Calculated properties

ZrIrSb (No. 189) by HSE06 => conventional cell volume 174.0 Å³, number of atoms in the cell 9
LaHfNO2 (No. 24) by PBEsol => conventional cell volume (Z = 4) 273.6 Å³
Hg3Te2Br2 (No. 199) by HSE06+D3 => conventional cell volume (28 atoms) 855.7 Å³, volume per atom 30.56 Å³
CuInSn (No. 107) by LDA => conventional cell volume 118.1 Å³, number of atoms in the cell 6
InAl5 (No. 123) by r²SCAN+rVV10 => conventional cell volume 104.9 Å³, number of formula units Z 1
MgSnN2 (No. 160) by SCAN => conventional cell volume (hexagonal axes) 168.3 Å³, number of atoms in the cell 12
HfPd5Bi2 (No. 139) by r²SCAN => conventional cell volume (Z = 2) 334.1 Å³
Na3AsS4 (I-43m) by r²SCAN+rVV10 => conventional cell volume 341.3 Å³, number of atoms in the cell 16, volume per atom 21.33 Å³
Li6S2Se (No. 139) by PET-OMAD-S+D3(BJ) (machine-learned potential) => conventional cell volume (18 atoms) 267.9 Å³
Ta2N3F (No. 12) by r²SCAN => conventional cell volume (24 atoms) 328.6 Å³, volume per atom 13.69 Å³
NaNb2S4 (P3m1) by r²SCAN+rVV10 => conventional cell volume 134.7 Å³, number of atoms in the cell 7, volume per atom 19.24 Å³
TaN2 (No. 12) by r²SCAN => conventional cell volume (12 atoms) 121.0 Å³, volume per atom 10.08 Å³